- YGaN2 (P-4m2, tetragonal), (110)-plane biaxial strain: -0.75%: PBEsol on HSE06 bands + SOC hole mobility at 300 K (mean over directions) 38.80 cm²/(V s), hole mobility at 300 K (in the strained plane, on average) 42.44 cm²/(V s), hole mobility at 300 K (normal to the strained plane) 31.53 cm²/(V s)